First-principles data

Co2LiCuO8 (No. 71) by GGA-PBEsol -> unit-cell volume 218.2 Å³, number of formula units Z 2, volume per atom 9.092 Å³